With HSE06, we obtain for Li2Mn(CO3)2 (Fdd2) a volume of the unit cell (Z = 8) of 1026 Å³. With GGA-PBE, we obtain for FeBC (P63mc) a unit cell volume (Z = 2) of 48.33 Å³ and a volume per atom of 8.055 Å³. Calculations on Hf4AgPd3Cu4 (I4mm) with GGA-PBEsol yield a unit cell volume of 378.8 Å³ and a number of formula units Z of 2. With r²SCAN+rVV10, we obtain for Sc4Se5 (P-1) a cell volume V (18 atoms) of 394.2 Å³. With HSE06, we obtain for Ti2SiC (R3m) a unit cell volume (hexagonal axes, Z = 3) of 152.3 Å³. With r²SCAN, we obtain for Fe3Ni3Sb2As (P-6) (remark: not the ground state) a unit cell volume of 133.2 Å³ and a number of atoms in the cell of 9. Calculations on Tl2MnCl6 (Fm-3m) with LDA yield a volume of the conventional unit cell (36 atoms) of 803.8 Å³ and a volume per atom of 22.33 Å³. Calculations on HfTi5W2Zn4 (I4/mmm) with r²SCAN yield a volume of the unit cell of 384.8 Å³, a number of formula units Z of 2 and a volume per atom of 16.03 Å³. Calculations on Pd3Pt5 (Amm2) with PET-OMAD-S (machine-learned potential) yield a cell volume of 237.7 Å³, a number of formula units Z of 2 and a volume per atom of 14.85 Å³. With r²SCAN, we obtain for Sr4MgAg3 (Pmm2) a volume of the conventional unit cell (Z = 1) of 267.5 Å³. With PET-OMat-S (machine-learned potential), we obtain for Rb4BeP2 (R-3m) a volume of the conventional unit cell (hexagonal axes, 21 atoms) of 776.3 Å³. With r²SCAN, we obtain for Rb3La2AuS4 (R-3m) a unit cell volume (hexagonal axes, Z = 3) of 970.5 Å³. With PET-OMAD-S (machine-learned potential), we obtain for ZrHfO4 (Cmmm) a unit cell volume of 150.4 Å³ and a number of formula units Z of 2. Calculations on YScBi2O8 (P2) with HSE06 yield a volume of the unit cell of 157.6 Å³ and a number of atoms in the cell of 12. Calculations on Cu6InGe (Pmm2) with r²SCAN+rVV10 yield a volume of the unit cell of 103.4 Å³ and a number of formula units Z of 1. With BEEF-vdW, we obtain for TaRu2In (Fm-3m) a unit-cell volume of 260.9 Å³, a number of formula units Z of 4 and a volume per atom of 16.31 Å³.